First-principles data

I4 K1 Sb1 [C2/m] | HSE06+D3 | shortest I–neighbor distance in the first coordination shell: 2.995 Å | maximum first-shell I–neighbour separation r_max: 3.061 Å